When ZrIr2Li (space group P4/mmm) is calculated with HSE, the unit-cell volume is 59.97 Å³, the number of formula units Z is 1 and the volume per atom is 14.99 Å³.
We ran r2SCAN+SOC on Cu2SnTe3 (space group Imm2) and found that its unit-cell volume (12 atoms) is 345.0 Å³.
When CrNb3(PO4)6 (space group R3) is calculated with r2SCAN+U, the unit-cell volume (hexagonal axes, 102 atoms) is 1427 Å³.
When B2PN (space group P-4m2) is calculated with TM, the unit-cell volume is 34.41 Å³, the number of atoms in the cell is 4 and the volume per atom is 8.603 Å³.
We ran r2SCAN+rVV10 on MgAl2GeN4 (space group I-42m) and found that its unit-cell volume (Z = 2) is 175.8 Å³ and its volume per atom is 10.99 Å³.
When NiAg4Sn (space group C2/m) is calculated with GGA-PBEsol, the unit-cell volume (Z = 2) is 197.7 Å³.
We ran LDA on Cu5Sb (space group C2/m) and found that its unit-cell volume is 154.5 Å³, its number of formula units Z is 2 and its volume per atom is 12.88 Å³.
We ran r2SCAN+rVV10 on AgBiSe2 (space group Fd-3m) and found that its unit-cell volume (64 atoms) is 1564 Å³ and its volume per atom is 24.44 Å³.
We ran r²SCAN on silver iodate (AgIO3) (space group Pnma) and found that its unit-cell volume is 317.2 Å³ and its number of formula units Z is 4.
We ran PBE+U on K2Na3NiO4 (space group Pmn2_1) and found that its unit-cell volume (Z = 2) is 328.0 Å³.
We ran HSEsol on TiVGe2Si2 (space group C2) and found that its unit-cell volume (12 atoms) is 164.2 Å³.
We ran r2SCAN+rVV10 on cubic barium bismuthate (space group Fm-3m) and found that its unit-cell volume is 660.8 Å³ and its number of formula units Z is 8.
When thallium hexafluoroarsenate (TlAsF6) (space group R-3) is calculated with PET-MAD-S 1.6 (machine-learned potential), the unit-cell volume (hexagonal axes, Z = 3) is 365.5 Å³ and the volume per atom is 15.23 Å³.
We ran vdW-DF-cx on magnesium chloride (MgCl2) (space group Pbcn) and found that its unit-cell volume is 255.7 Å³ and its number of formula units Z is 4.
We ran rev-vdW-DF2 on BaAg4Sb2 (space group R-3m) and found that its unit-cell volume (hexagonal axes, 21 atoms) is 511.3 Å³.
When YPtP (space group P-6m2) is calculated with HSE, the unit-cell volume (3 atoms) is 56.71 Å³ and the volume per atom is 18.90 Å³.